Within r²SCAN+rVV10, Sr3InO (C2/m) is found to have an energy above the ground-state hull of 127 meV atom⁻¹, an energy of cohesion of 3.63 eV/atom, a DOS at the Fermi level of 0.32 per eV per atom, a Sommerfeld constant without mass enhancement of 3.80 mJ/(mol K²) and a density of 4.05 g cm⁻³. Within r2SCAN, Sn5Ag (Cmmm) is found to have an energy above the ground-state hull of 234 meV atom⁻¹, an energy of cohesion of 2.96 eV/atom, a DOS at the Fermi level of 0.44 per eV per atom, a Sommerfeld constant without mass enhancement of 6.18 mJ/(mol K²), a density of 7.40 g cm⁻³ and a DFT+SOC formation energy of 0.237 eV/atom. Within r2SCAN, Al2PdMgSc4 (R-3m) is found to have an energy above the ground-state hull of 20 meV atom⁻¹, an energy of cohesion of 4.13 eV/atom, a DOS at the Fermi level of 0.44 per eV per atom, a Sommerfeld constant without mass enhancement of 8.32 mJ/(mol K²) and a density of 3.81 g cm⁻³. Within r2SCAN, Cu2TiP2 (P-3m1) is found to have an energy above the ground-state hull of 0.0 meV atom⁻¹, an energy of cohesion of 4.45 eV/atom, a DOS at the Fermi level of 0.18 per eV per atom, a Sommerfeld constant without mass enhancement of 2.10 mJ/(mol K²) and a density of 5.52 g cm⁻³.